Compound	Symmetry	Case	Method	Result
reidite-type HfSiO₄	-	hole carriers	HSE06 with spin–orbit coupling	Seebeck coefficient S at T = 900 K and doping concentration 1e+18 cm⁻³ 850 μV/K; Seebeck coefficient S at T = 900 K and doping concentration 1e+19 cm⁻³ 652 μV/K; Seebeck coefficient S at T = 900 K and doping concentration 1e+20 cm⁻³ 453 μV/K; Seebeck coefficient S at T = 900 K and doping concentration 1e+21 cm⁻³ 258 μV/K
orthorhombic La₃AsS₆	Cmc2₁, orthorhombic	conduction-band electrons	HSE06 with spin–orbit coupling	Seebeck coefficient S at T = 900 K and doping concentration 1e+18 cm⁻³ -729 μV/K; Seebeck coefficient S at T = 900 K and doping concentration 1e+19 cm⁻³ -530 μV/K; Seebeck coefficient S at T = 900 K and doping concentration 1e+20 cm⁻³ -332 μV/K; Seebeck coefficient S at T = 900 K and doping concentration 1e+21 cm⁻³ -137 μV/K
GaNbO4	C2/m	+4.5% biaxial strain in the (010) plane, other dimensions held	PET-MAD-S 1.6 (machine-learned potential)	strain energy 52.43 meV atom⁻¹; ⟨σ∥⟩ (tension positive) 12.97 GPa
trigonal Mg₂SrSb₂	P3̄m1, trigonal	-	HSE06 with spin–orbit coupling	undoped electrical conductivity over relaxation time along the a axis at 600 K 4.6e-05 ×10¹⁸ per Ω m s; undoped electrical conductivity over relaxation time along the a axis at 900 K 0.0051 ×10¹⁸ per Ω m s; undoped conductivity σ along lattice vector c divided by scattering time τ at 600 K 2.2e-05 ×10¹⁸ per Ω m s; undoped conductivity σ along lattice vector c divided by scattering time τ at 900 K 0.0024 ×10¹⁸ per Ω m s
Sr2Gd2Ge2O	I4/mmm	-	r2SCAN	L* 68; CIELAB a* -2; CIELAB yellow-blue coordinate b* -5; CIELAB chroma C* 5
ZnMo2O4	Fd-3m	start: r²SCAN	spin-polarised G₀W₀@r2SCAN (with PBEsol+U's spin-orbit coupling added)	G0W0 quasiparticle band gap including spin-orbit coupling (r2SCAN starting point) 1.99 eV; exchange splitting of the conduction band edge from G0W0 on top of r2SCAN including spin-orbit coupling 0.00 eV; E(lowest empty d) − E_CBM (G₀W₀/r²SCAN + SOC) 0.00 eV
monoclinic Pt₄RhTi	C2/m, monoclinic	-	r2SCAN	450 nm reflectance 67 %; 550 nm reflectance 65 %; 633 nm reflectance 65 %; 650 nm reflectance 65 %
monoclinic Zr₄GeSb₇	Pm, monoclinic	-	r2SCAN	Ge-site Vzz -17.3 ×10²¹ V/m²; ηQ(Ge) 0.05; absolute value of eQV_zz/h at the germanium nucleus 82.0 MHz; highest-frequency Ge NQR line 13.7 MHz